r²SCAN+rVV10 run on orthorhombic caesium tin bromide finished: net magnetic moment = 0.00 μB/formula unit
r²SCAN run on YFe2Be2 [I4/mmm] finished: net moment per formula unit = 3.81 μB
LDA run on MnFePd [P3m1] (remark: not the ground state) finished: net moment per formula unit = 6.09 μB
r²SCAN run on Bi2Te2O7 [C2/m] finished: net magnetic moment = 0.00 μB/formula unit
GGA-PBEsol run on HfFeSb [P6_3mc] (remark: another spin order may be lower) finished: net magnetic moment = 0.90 μB/formula unit
r²SCAN+rVV10 run on BaRhS2 [Cmcm] finished: net magnetic moment = 0.34 μB per formula unit
r²SCAN run on NdPtAl3 [I4mm] (remark: 4f moments left out) finished: magnetic moment = 0.00 μB/formula unit
r²SCAN run on FePdS2 [P-6m2] (remark: another spin order may be lower) finished: net magnetic moment = 2.48 μB per formula unit
r²SCAN run on Fe2MnGe [P4/mmm] finished: magnetic moment = 7.41 μB per formula unit
GGA-PBE run on ZrMnSi [Pnma] finished: total spin moment = 0.00 μB/formula unit
r²SCAN run on AgMg2GaS4 [I-42m] finished: magnetic moment = 0.00 μB/formula unit
GGA-PBE run on Fe2PtNi9 [P4/mmm] (remark: another spin order may be lower) finished: total magnetic moment per formula unit = 11.60 μB